Calculated properties

Q: What does PET-MAD, by thermodynamic integration give for P1 Pb3 Zr5 in P63/mcm?
A: The m.p. (universal ML force field) is 2016 K, the uMLIP-predicted latent heat of melting is 340.2 kJ/mol and the relative volume change upon melting from a universal machine-learning interatomic potential is 10.7 %.

Q: What does PET-MAD, by thermodynamic integration give for Pt4 Sc3 Si4 in Immm?
A: The m.p. (universal ML force field) is 1629 K, the uMLIP-predicted latent heat of melting is 305 kJ/mol and the relative volume change upon melting from a universal machine-learning interatomic potential is 7.0 %.

Q: What does PET-MAD, by thermodynamic integration give for Ru1 Y3 in Pnma?
A: The m.p. (universal ML force field) is 1333 K, the uMLIP-predicted latent heat of melting is 48.4 kJ/mol and the relative volume change upon melting from a universal machine-learning interatomic potential is 1.9 %.

Q: What does PET-MAD, by thermodynamic integration give for Al3 Ca2 Zn1 in P63/mmc?
A: The m.p. (universal ML force field) is 998 K, the uMLIP-predicted latent heat of melting is 88.2 kJ/mol and the relative volume change upon melting from a universal machine-learning interatomic potential is 10.9 %.

Q: What does PET-OMat, by thermodynamic integration give for C40 VSi2 in P6422?
A: The m.p. (universal ML force field) is 1980 K, the uMLIP-predicted latent heat of melting is 132.0 kJ/mol and the relative volume change upon melting from a universal machine-learning interatomic potential is 14.5 %.
Experiment gives VSi2 (P6422) a melting point of 1943 K.